| Crystal | Space group | Functional | Vibrational free energy at 50 K [meV atom⁻¹] | Vibrational free energy at 100 K [meV atom⁻¹] | Vibrational free energy at 200 K [meV atom⁻¹] | Vibrational free energy at 298 K [meV atom⁻¹] | Vibrational free energy at 600 K [meV atom⁻¹] | Vibrational free energy at 1000 K [meV atom⁻¹] |
|---|---|---|---|---|---|---|---|---|
| ordered Mg$_{0.2}$Zn$_{0.8}$O | P3m1, No. 156 | r2SCAN | 62 | 60 | 51 | 33 | -57 | -233 |
| hexagonal Ni$_{3}$Sn | - | r2SCAN | 32 | 29 | 13 | -15 | -142 | -370 |